Calculated properties

At the r2SCAN+U+rVV10 level, TlCrTiCl$_{6}$ (C2/c, #15) shows a volume of the conventional unit cell (Z = 4) of 989.3 Å³.

At the r2SCAN+rVV10 level, Cs$_{2}$NaAlF$_{6}$ (Fm-3m, #225) shows a volume of the unit cell (40 atoms) of 620.4 Å³ and a volume per atom of 15.51 Å³.

According to r2SCAN+U, UV2O6 (P42/mnm) has a cell volume (Z = 2) of 209.0 Å³ and a volume per atom of 11.61 Å³.

At the DFT (LDA) level, Ta$_{2}$W$_{2}$CN$_{3}$ (Cm, #8) shows a volume of the conventional unit cell (16 atoms) of 195.2 Å³ and a volume per atom of 12.20 Å³.

According to PET-OMATPES (a learned potential that was trained on r2SCAN), at its own relaxed structure and not DFT's, Zn3As2 (P42/nmc) has a volume of the conventional unit cell of 814.4 Å³ and a number of atoms in the cell of 40.

At the DFT-r2SCAN level, FeNiSi (P-62m, #189) shows a conventional cell volume (Z = 3) of 103.9 Å³.

At the vdW-DF level, alpha-PbO2-type GeO$_{2}$ shows a cell volume (12 atoms) of 120.3 Å³ and a volume per atom of 10.03 Å³.

According to r2SCAN+rVV10, BaZr4S8 (R-3m) has a unit cell volume (hexagonal axes) of 1039 Å³ and a number of atoms in the cell of 39.

According to r2SCAN+U+rVV10, VF$_{4}$ (C2/c, #15) has a conventional cell volume (20 atoms) of 249.4 Å³ and a volume per atom of 12.47 Å³.

According to r2SCAN+rVV10, LiTlHPO$_{3}$ (C2, #5) has a unit cell volume of 377.7 Å³ and a number of atoms in the cell of 28.

At the HSE12s level, SrMn2Sb2 (P-3m1) (remark: not the ground state; doubtful: it relaxed to a cell whose proportions differ from the given one's by over 8%) shows a unit-cell volume of 149.8 Å³, a number of atoms in the cell of 5 and a volume per atom of 29.96 Å³.

At the DFT-HSE06 level, KLu$_{2}$TaO$_{6}$ (C2/m, #12) shows a unit cell volume (Z = 4) of 542.9 Å³.

At the DFT-HSE06 level, Sr$_{3}$ONF (Pnma, #62) shows a volume of the conventional unit cell (24 atoms) of 437.8 Å³.

At the MACE-MPA-0+D3(BJ) (machine-learned potential) level, CdSSe4 (Pmn21) shows a cell volume V of 375.7 Å³ and a number of formula units Z of 2.

At the r2SCAN+rVV10 level, LaCuPBr (R-3m, #166) shows a unit cell volume (hexagonal axes) of 580.3 Å³, a number of atoms in the cell of 24 and a volume per atom of 24.18 Å³.

At the DFT-PBE level, HgNiMn$_{2}$O$_{6}$ (R-3, #148) shows a unit cell volume (hexagonal axes, 60 atoms) of 650.4 Å³.